r2SCAN meta-GGA run on ZnPaF6 in Fm-3m finished: nearest neighbours (Zn–F) = 2.02 Å, nearest neighbours (Pa–F) = 2.20 Å
r2SCAN meta-GGA run on La₂MgRh₃P₄ in #115 finished: states at the Fermi level = 0.34 per eV per atom
r2SCAN meta-GGA run on Co₃Ru in #187 finished: width of hyperbolic range = 0.00 eV, mean interband ε2 from 800 to 2500 nm = 76
r2SCAN meta-GGA run on ScHf₂Co₉ in #166 finished: field gradient Vzz (Sc) = 2.90 ×10²¹ V/m², field gradient's asymmetry (Sc) = 0.00, quadrupole coupling size (Sc) = 15.5 MHz, highest NQR line (Sc) = 3.31 MHz, field gradient Vzz (Hf) = 7.31 ×10²¹ V/m², field gradient's asymmetry (Hf) = 0.00